First-principles data

| Formula | Space group | Theory | Result |
|---|---|---|---|
| Co₂GaV | Fm-3m, no. 225 | DFT-r2SCAN | E_above_hull 0.0 meV/atom; E_coh 4.56 eV atom⁻¹; density of states at the Fermi level 0.28 per eV per atom; bare electronic specific heat coefficient γ 2.60 mJ/(mol K²); volumetric mass density 8.47 g/cc |
| AuTi₂Zn₂ | P4/mbm, no. 127 | DFT-r2SCAN | E_above_hull 103 meV/atom; E_coh 3.41 eV atom⁻¹; density of states at the Fermi level 0.61 per eV per atom; bare electronic specific heat coefficient γ 7.20 mJ/(mol K²); volumetric mass density 8.93 g/cc; E_form (SOC) -0.278 eV atom⁻¹ |
| AcCaGaZn | F-43m, no. 216 | DFT-r2SCAN | E_above_hull 14 meV/atom; E_coh 2.90 eV atom⁻¹; density of states at the Fermi level 0.36 per eV per atom; bare electronic specific heat coefficient γ 3.40 mJ/(mol K²); volumetric mass density 6.05 g/cc; E_form (SOC) -0.425 eV atom⁻¹ |
| CoNi₂Zn₃ | Cmmm, no. 65 | DFT-r2SCAN | E_above_hull 40 meV/atom; E_coh 3.23 eV atom⁻¹; density of states at the Fermi level 0.32 per eV per atom; bare electronic specific heat coefficient γ 4.56 mJ/(mol K²); volumetric mass density 8.76 g/cc |
| Hf₈Pd₃Rh | P4/mmm, no. 123 | DFT-r2SCAN | E_above_hull 1 meV/atom; E_coh 6.26 eV atom⁻¹; density of states at the Fermi level 0.66 per eV per atom; bare electronic specific heat coefficient γ 18.6 mJ/(mol K²); volumetric mass density 13.4 g/cc; E_form (SOC) -0.548 eV atom⁻¹ |
| Ta₂V₃W | R-3m, no. 166 | DFT-r2SCAN | E_above_hull 0.0 meV/atom; E_coh 6.49 eV atom⁻¹; density of states at the Fermi level 0.30 per eV per atom; bare electronic specific heat coefficient γ 4.26 mJ/(mol K²); volumetric mass density 12.48 g/cc; E_form (SOC) -0.171 eV atom⁻¹ |
| Ba2SnGeN | P21/m | r2SCAN+rVV10 | E_above_hull 39 meV/atom; E_coh 4.12 eV atom⁻¹; density of states at the Fermi level 0.30 per eV per atom; bare electronic specific heat coefficient γ 3.55 mJ/(mol K²); volumetric mass density 5.54 g/cc; E_form (SOC) -0.766 eV atom⁻¹ |
| Bi₂KPb₂Rb | Imm2, no. 44 | r2SCAN+rVV10 | E_above_hull 8 meV/atom; E_coh 2.54 eV atom⁻¹; density of states at the Fermi level 0.20 per eV per atom; bare electronic specific heat coefficient γ 2.76 mJ/(mol K²); volumetric mass density 7.24 g/cc; E_form (SOC) -0.375 eV atom⁻¹ |
| Ge₁₃Os₄Y₃ | Pm-3n, no. 223 | DFT-r2SCAN | E_above_hull 37 meV/atom; E_coh 5.10 eV atom⁻¹; density of states at the Fermi level 0.32 per eV per atom; bare electronic specific heat coefficient γ 15.0 mJ/(mol K²); volumetric mass density 8.90 g/cc; E_form (SOC) -0.325 eV atom⁻¹ |
| B₂CoFeLa | I-4m2, no. 119 | DFT-r2SCAN | E_above_hull 67 meV/atom; E_coh 5.47 eV atom⁻¹; density of states at the Fermi level 0.31 per eV per atom; bare electronic specific heat coefficient γ 3.65 mJ/(mol K²); volumetric mass density 6.83 g/cc |
| AgPt₂Zn₃ | P4/mmm, no. 123 | DFT-r2SCAN | E_above_hull 36 meV/atom; E_coh 3.54 eV atom⁻¹; density of states at the Fermi level 0.23 per eV per atom; bare electronic specific heat coefficient γ 3.30 mJ/(mol K²); volumetric mass density 13.1 g/cc; E_form (SOC) -0.412 eV atom⁻¹ |
| Ge₂IrSc₃Zn₃ | P-62m, no. 189 | DFT-r2SCAN | E_above_hull 0.0 meV/atom; E_coh 4.23 eV atom⁻¹; density of states at the Fermi level 0.47 per eV per atom; bare electronic specific heat coefficient γ 9.90 mJ/(mol K²); volumetric mass density 7.17 g/cc; E_form (SOC) -0.739 eV atom⁻¹ |
| Sr5Pa5O18 | P-1 | DFT-r2SCAN | E_above_hull 9 meV/atom; E_coh 6.93 eV atom⁻¹; density of states at the Fermi level 0.30 per eV per atom; bare electronic specific heat coefficient γ 19.9 mJ/(mol K²); volumetric mass density 7.09 g/cc; E_form (SOC) -3.667 eV atom⁻¹ |
| La₂NiPdSi₄ | Amm2, no. 38 | DFT-r2SCAN | E_above_hull 10 meV/atom; E_coh 5.27 eV atom⁻¹; density of states at the Fermi level 0.41 per eV per atom; bare electronic specific heat coefficient γ 7.68 mJ/(mol K²); volumetric mass density 6.12 g/cc |
| NbRh₂Zn | I4/mmm, no. 139 | DFT-r2SCAN | E_above_hull 0.0 meV/atom; E_coh 5.29 eV atom⁻¹; density of states at the Fermi level 0.34 per eV per atom; bare electronic specific heat coefficient γ 3.20 mJ/(mol K²); volumetric mass density 10.38 g/cc |
| Mg2Ag6Ga | P42/mnm | DFT-r2SCAN | E_above_hull 2 meV/atom; E_coh 2.72 eV atom⁻¹; density of states at the Fermi level 0.23 per eV per atom; bare electronic specific heat coefficient γ 4.95 mJ/(mol K²); volumetric mass density 8.22 g/cc |